Calculated properties

According to DFT (r2SCAN), Co2RhTe6 (C2/m) has a Drude plasma energy ħΩ_p of 2.21 eV, an rms electron group velocity at E_F of 4.16 ×10⁵ m/s, a figure of merit ρ_0λ of 46.6 ×10⁻¹⁶ Ω m², a lowest Drude plasma frequency of 1.04 eV, a ħω_p (max) of 2.81 eV and a resistivity–mean free path product along the best axis of 31.8 ×10⁻¹⁶ Ω m². According to DFT (r2SCAN), SrMnIrSi2 (I-4m2) has a size of the spin moment per manganese atom with spin-orbit interaction included of 3.05 μ_B and a net spin moment with SOC of 2.77 μB per formula unit. At the SevenNet-0 (machine-learned potential) level, Pd3In (Pm-3m) (-0.8% uniaxial strain along [110]) shows a lowest Γ-point phonon frequency excluding acoustic modes (imaginary reported as negative) of 102.5 cm⁻¹. At the DFT (r2SCAN) level, HoFe2Si2 (I4/mmm, #139) (remark: 4f moments left out) shows a total magnetic moment per atom of 1.00 μ_B/atom. At the DFT (r2SCAN) level, CaAgAuSi2 (I-4m2) shows a spectral width of the hyperbolic regime of 0.00 eV and a mean ε2 over 800–2500 nm (interband only, no Drude term) of 16. At the hybrid DFT (HSE06) level, Ag2CuTaS4 (P-42m, #111) shows a calculated E_g of 2.81 eV. At the r2SCAN+rVV10 with HSE06 band edges level, Se_Hg in BaHgSe2 (Pmc21, #26) (site 2b at 0.5 0.35 0.84, in the growth that favours it most) (remark: further charges may be stable) shows an E_form at the VBM (q = +2) of 0.04 eV, an E_form at the VBM (q = +1) of 0.33 eV, an E_form at the VBM (q = 0) of 0.86 eV, an E_form at the VBM (q = -1) of 1.96 eV and an E_form at the VBM (q = -2) of 3.05 eV. At the DFT (r2SCAN) level, SrNi12B6 (R-3m) shows an unscreened Drude ħω_p of 3.24 eV, a position of the lowest plasmon resonance of 16.86 eV, a localized surface plasmon resonance quality factor −ε_1/ε_2 at 633 nm of 0.33, a solar absorptance of an opaque sample of 40 %, a VLT (10 nm film) of 28 % and a spectral width of the hyperbolic regime of 0.00 eV. At the DFT (r2SCAN) level, YHfCo2 (P4/mmm, #123) shows a DOS at E_F with SOC of 0.43 per eV per atom and an atomization energy per atom with SOC of 5.10 eV atom⁻¹. At the vdW-DF2 level, Fe3PtO (Pm-3m) (spins parallel) shows a V/N of 12.7 Å^3/atom. At the DFT (r2SCAN) level, Ni4RhZn5 (P4/mmm, #123) shows a zz component of the Rh electric-field-gradient tensor in its principal axis system of 2.06 ×10²¹ V/m² and an electric field gradient asymmetry η at the rhodium nucleus of 0.00. According to r2SCAN+rVV10, BaMgTe2 (I4/mcm, #140) has a shear elastic modulus of 23 GPa and an elastic modulus (E) of 56 GPa. According to r2SCAN+rVV10, natisite-type Li2TiSiO5 has a D_calc of 3.14 g/cc, a formation energy ΔE_cp relative to the most competing phases of -15 meV atom⁻¹ and a cohesive energy of the solid of 6.01 eV atom⁻¹. At the r2SCAN+DMFT at 600 K with a fixed double counting, paramagnetic level, Mn2C (Pnnm) (double counting: fixed, bands: r2scan, kelvin: 600) shows a paramagnetic DMFT band gap of 0.0 eV, a max. long-lived local moment m_z (DMFT, PM phase) of 0.64 μ_B and a maximum root-mean-square z component of the instantaneous local moment in DMFT of 2.04 μ_B. According to r2SCAN+rVV10, Fm-3m Rh(100) on I41/a SrZnF4(001) has a shortest distance across the interface of 2.25 angstrom and an interface dipole potential of 0.883 eV. At the AK13 level, Ca2MgO3 (P-3m1, #164) shows a conduction-band effective mass of 0.89 m₀.